DFT results

AgCr2BiCl8 (I422, tetragonal) / r²SCAN+rVV10 (remark: not the ground state) / volume of the conventional unit cell (24 atoms): 554.8 Å³ / volume per atom: 23.12 Å³
ScBiAl2O6 (R3, rhombohedral) / PBEsol / volume of the conventional unit cell (hexagonal axes, Z = 3): 311.4 Å³
Zr2Ir2GaAl (Amm2, orthorhombic) / PBEsol (remark: doubtful: it relaxed to a cell whose proportions differ from the given one's by over 8%) / volume of the conventional unit cell: 196.6 Å³ / number of atoms in the cell: 12 / volume per atom: 16.39 Å³
RbAsSe2 (Cc) / r²SCAN+rVV10 / volume of the conventional unit cell: 534.4 Å³ / number of atoms in the cell: 16
Cd3Hg2S5 (R3m, rhombohedral) / r²SCAN+D3(BJ) / volume of the conventional unit cell (hexagonal axes, 30 atoms): 757.6 Å³ / volume per atom: 25.25 Å³
Ge2Te3 (R-3m, rhombohedral) / vdW-DF-cx / volume of the conventional unit cell (hexagonal axes, Z = 3): 398.6 Å³
Na3Ag3Sb2 (R-3m, rhombohedral) / r2SCAN / volume of the conventional unit cell (hexagonal axes): 621.2 Å³ / number of atoms in the cell: 24
HfZrTiS6 (P3m1, trigonal) / rVV10 / volume of the conventional unit cell (9 atoms): 196.5 Å³ / volume per atom: 21.83 Å³
MnRhAu2 (P4/mmm, tetragonal) / r2SCAN / volume of the conventional unit cell: 63.12 Å³ / number of formula units Z: 1
TaNb2C3 (I4/mmm, tetragonal) / PET-OMat-S (machine-learned potential) / volume of the conventional unit cell (Z = 2): 136.4 Å³
Be3Ni (I4/mmm, tetragonal) / PET-OMat-S (machine-learned potential) / volume of the conventional unit cell: 67.23 Å³ / number of formula units Z: 2 / volume per atom: 8.404 Å³
K2SeBr6 (Fm-3m) / PET-OMAD-S (machine-learned potential) / volume of the conventional unit cell: 1108 Å³ / number of formula units Z: 4
ScP2S4I (P4/mmm, tetragonal) / PBEsol / volume of the conventional unit cell (8 atoms): 192.6 Å³ / volume per atom: 24.07 Å³
ZrSnO4 (Pmn21, orthorhombic) / r²SCAN+rVV10 / volume of the conventional unit cell (12 atoms): 148.9 Å³
AlBiO3 (R-3, rhombohedral) / SevenNet-0 (machine-learned potential) / volume of the conventional unit cell (hexagonal axes): 457.3 Å³ / number of atoms in the cell: 30
Li2CaSi (F-43m, cubic) / LDA / volume of the conventional unit cell (Z = 4): 294.5 Å³
Na2VF4 (Pbam, orthorhombic) / r²SCAN+U / volume of the conventional unit cell (14 atoms): 172.5 Å³
CaSc2TiO6 (R-3, rhombohedral) / PBEsol+U / volume of the conventional unit cell (hexagonal axes): 394.4 Å³ / number of atoms in the cell: 30 / volume per atom: 13.15 Å³
CrCl3 (C2/m, monoclinic) / MS2 / volume of the conventional unit cell: 389.9 Å³ / number of atoms in the cell: 16
SnTaNbO6 (Cm, monoclinic) / PBEsol / volume of the conventional unit cell (Z = 2): 259.4 Å³
Rh2ZnAl (P4/mmm, tetragonal) / r2SCAN / volume of the conventional unit cell (4 atoms): 52.88 Å³ / volume per atom: 13.22 Å³
Co3Zn (Imm2, orthorhombic) / PBEsol / volume of the conventional unit cell: 87.34 Å³ / number of formula units Z: 2
Sr2Pt2Ge (C2/c, monoclinic) / r2SCAN / volume of the conventional unit cell (Z = 4): 468.4 Å³
PbSn (F-43m, cubic) / PBEsol / volume of the conventional unit cell (8 atoms): 302.0 Å³
Li2SiAs2 (Ibam, orthorhombic) / r2SCAN / volume of the conventional unit cell (Z = 4): 400.8 Å³
Nb3Ag5 (P4/mmm, tetragonal) / r2SCAN / volume of the conventional unit cell: 140.3 Å³ / number of formula units Z: 1 / volume per atom: 17.54 Å³
gamma TiAl / MACE-MPA-0 (machine-learned potential) / volume of the conventional unit cell (2 atoms): 32.30 Å³ / volume per atom: 16.15 Å³
A15 Cr3Si / PBEsol / volume of the conventional unit cell (8 atoms): 88.98 Å³
Ag6Zn2Si (Imm2, orthorhombic) / r2SCAN / volume of the conventional unit cell: 583.2 Å³ / number of atoms in the cell: 36 / volume per atom: 16.20 Å³
B19 MoPt / PBEsol / volume of the conventional unit cell: 59.48 Å³ / number of formula units Z: 2
cubic TiS2 (Fd-3m) / PBE / volume of the conventional unit cell: 946.8 Å³ / number of formula units Z: 16
Ru7Rh (P-6m2) / r2SCAN / volume of the conventional unit cell: 108.6 Å³ / number of formula units Z: 1